Simulation summary

Calculations on La2IrPt3Al4 (space group P-4m2) with PBEsol + SOC yield a superconducting gap of 0.18 meV, a gap spread of 30 %, a London penetration depth of 70 nm, a coherence length of 290 nm, a Sommerfeld coefficient with phonon enhancement of 22 mJ/(K² mol of formula units) and a states of both spins at Fermi level of 0.60 per eV per atom. Calculations on Cr2N (space group P-31m) with DFT (r2SCAN) yield a thermal pressure at 300 K (a) of 4.6 MPa/K, a thermal pressure at 300 K (b) of 4.6 MPa/K and a thermal pressure at 300 K (c) of 4.4 MPa/K. Calculations on Mg at the Zn position (MgZn) in glassy indium-gallium-zinc-oxygen (14.3 at.% In, 14.3 at.% Ga, 14.3 at.% Zn and 57.1 at.% O) (average over sites) with DFT (r2SCAN) (remark: the same calculation in HSE06 failed its lab check; a learned potential made the glass) yield a transition level above valence band (+1/0) of -0.14 eV. Calculations on the (211) surface of In2GeSe (space group I-42d) with DFT (r2SCAN) yield a surface energy of 0.5 J/m². With DFT (r2SCAN), we obtain for LuB12 (space group Fm-3m, No. 225) a states at the Fermi level per eV per atom of its element (Lu 5d) of 0.20, a states at the Fermi level per eV per atom of its element (Lu 4f) of 0.006 and a states at the Fermi level per eV per atom of its element (B 2p) of 0.058. Calculations on LaSnOSe2 (space group P4/nmm, No. 129) with r2SCAN+rVV10 yield an elastic constant (C11) of 131 GPa, an elastic constant (C12) of 45.7 GPa, an elastic constant (C13) of 43.2 GPa, an elastic constant (C33) of 36.8 GPa, an elastic constant (C44) of 18.7 GPa and an elastic constant (C66) of 48.6 GPa. Calculations on Cd2YSbO6 (space group R3, No. 146) (on the lattice of Cd2YBiO6) with DFT (PBEsol) (remark: without LO-TO splitting) yield a highest zone-center phonon frequency of 637 cm⁻¹. With DFT (r2SCAN), we obtain for Zr6PtSi2 (space group P-62m) an interband ε2 (3 eV) of 13 and an interband ε2 (5 eV) of 10. Calculations on BaCu6P4 (space group I4/mmm, No. 139) with DFT (r2SCAN) yield an interband ε2 (3 eV) of 2.8 and an interband ε2 (5 eV) of 9.5. With r2SCAN+rVV10, we obtain for CsMnSbS3 (space group Cmcm) a nearest neighbours (Mn–S) of 2.37 Å, a nearest neighbours (Sb–S) of 2.76 Å and a nearest neighbours (Cs–S) of 3.52 Å. Calculations on V2O2IBr (space group Pmm2, No. 25) with r2SCAN+U+rVV10 shifted to the HSE06 gap yield a calculated onset above band gap of 0.47 eV and an efficiency of an ideal solar cell 0.5 μm thick by direct absorption of 15.3 %. With hybrid DFT (HSE06), we obtain for Ba2AlWO6 (space group I4/mmm) a calculated band gap of 1.3 eV. Calculations on C5H16N2O11S2U (space group P-1, No. 2) with r2SCAN+rVV10 yield an elastic constant (C44) of 21.8 GPa, an elastic constant (C55) of 18.1 GPa, an elastic constant (C66) of 11.0 GPa, an elastic constant (C14) of 4.8 GPa, an elastic constant (C15) of 0.7 GPa and an elastic constant (C16) of 1.3 GPa. Calculations on Y2AgBi4 (space group P-4m2, No. 115) with r2SCAN+rVV10 yield a plasma frequency of 4.95 eV, a rms Fermi velocity of 8.04 ×10⁵ m/s, a resistivity times mean free path of 17.5 ×10⁻¹⁶ Ω m², a lowest plasma frequency of 2.90 eV, a highest plasma frequency of 5.70 eV and a resistivity times mean free path along best axis of 13.6 ×10⁻¹⁶ Ω m². With DFT (r2SCAN), we obtain for Ni2RuSe4 (space group P-1, No. 2) a net magnetic moment of 0.0 μB per atom. With optB86b-vdW, we obtain for YSbTe4 (space group P4mm) a formation energy of -0.6 eV per atom.